[r2SCAN + SOC] cubic Mn₂Co₂₁B₆ (Fm3̄m, #225): spin part of the magnetisation = 1.50 T
[MACE-MPA-0 (machine-learned potential)] trigonal W₂AgCuAl₈ (P312, #149): lowest optical phonon frequency at Γ (imaginary shown as negative) = 80.92 1/cm
[r2SCAN + SOC] rhombohedral Y₂(CN₂)₃ (yttrium carbodiimide) (R3̄c, #167), p-type transport: absolute Seebeck coefficient S(T = 900 K) at doping level N = 1e+18 cm⁻³ = 852 μV K⁻¹, absolute Seebeck coefficient S(T = 900 K) at doping level N = 1e+19 cm⁻³ = 654 μV K⁻¹, absolute Seebeck coefficient S(T = 900 K) at doping level N = 1e+20 cm⁻³ = 455 μV K⁻¹, absolute Seebeck coefficient S(T = 900 K) at doping level N = 1e+21 cm⁻³ = 256 μV K⁻¹
[r2SCAN+rVV10] triclinic C₃₀H₂₈F₄N₁₂O₆ (P1̄, #2): ΔE(VB1–VB2) = 0.09 eV
[r2SCAN] orthorhombic Y₂NiPt (Amm2, #38): unscreened plasma frequency = 4.48 eV, root-mean-square Fermi velocity = 4.73 ×10⁵ m/s, electrical resistivity times electron MFP = 12.4 ×10⁻¹⁶ Ω m², lowest free-carrier plasma energy = 3.42 eV, largest intraband plasma frequency = 5.26 eV, resistivity–mean free path product along the best axis = 9.42 ×10⁻¹⁶ Ω m²
[AM05] orthorhombic Hf₃Nb₃Pt₂ (Pmm2, #25), -1.5% uniaxial strain along [010]: DOS within ~0.2 eV of E_F = 0.654 states/eV per atom
[r2SCAN] tetragonal MgWO₄ (magnesium tungstate) (I4₁/a, #88): ε_s = 18.8; vs experimental value: MgWO4 (P2/c): static permittivity 18 (298 K, eps11 component, 5-500 kHz)
[r2SCAN] tetragonal LaAu₄Al₈Si (I4/mmm, #139): ρλ along the worst axis = 36.6 ×10⁻¹⁶ Ω m²